When MoO33Pb27Ti2 [P1, triclinic] is calculated with r2SCAN+rVV10, the unit cell volume (63 atoms) is 1142 Å³.

We ran HSE on Zn2PN3 [Cmc21] and found that its volume of the conventional unit cell (Z = 4) is 251.7 Å³.

When Mg4Rh2IrAu [C2/m] is calculated with GGA-PBEsol, the unit cell volume (16 atoms) is 241.2 Å³ and the volume per atom is 15.07 Å³.

When PmSe3Tl3 [P2_1/m, monoclinic] is calculated with r2SCAN+rVV10, the conventional cell volume (Z = 2) is 457.1 Å³ and the volume per atom is 32.65 Å³.

When orthorhombic SiS2 [Ibam] is calculated with PET-OMat-S+D3(BJ) (machine-learned potential), the volume of the conventional unit cell (12 atoms) is 285.4 Å³.

When SnTi2 [P6_3/mmc, hexagonal] is calculated with HISS, the volume of the conventional unit cell (Z = 2) is 106.4 Å³.

When CsH [Cmcm, orthorhombic] is calculated with r2SCAN+rVV10, the cell volume V is 225.7 Å³, the number of atoms in the cell is 8 and the volume per atom is 28.21 Å³.

When rutile O2Ru is calculated with PET-OMAD-S (machine-learned potential), the cell volume V is 61.75 Å³, the number of atoms in the cell is 6 and the volume per atom is 10.29 Å³.

When alpha-AlB4Lu is calculated with r²SCAN, the unit cell volume (24 atoms) is 234.2 Å³ and the volume per atom is 9.760 Å³.

When IrNiO6Sc2 [P2_1/c, monoclinic] is calculated with r2SCAN+U, the volume of the unit cell (Z = 2) is 207.6 Å³.

We ran LDA on CaMgTe2 [P4/mmm, tetragonal] and found that its conventional cell volume is 112.7 Å³ and its number of atoms in the cell is 4.

We ran GGA-PBEsol on Nowotny–Juza LiNZn and found that its unit-cell volume (Z = 4) is 114.7 Å³.

We ran HSE on Ag4Au3In3Pd2 [P3m1, trigonal] and found that its unit cell volume (12 atoms) is 222.6 Å³.

When GeO20Sn8Ti [Cmm2, orthorhombic] is calculated with HSE, the unit-cell volume (60 atoms) is 694.2 Å³.

We ran MACE-MPA-0 (machine-learned potential) on Ca2STe [R-3m] and found that its conventional cell volume (hexagonal axes) is 334.0 Å³ and its number of formula units Z is 3.

When S5Sn3Te3Ti [P3m1, trigonal] is calculated with r2SCAN+D3(BJ), the volume of the unit cell is 305.5 Å³ and the number of atoms in the cell is 12.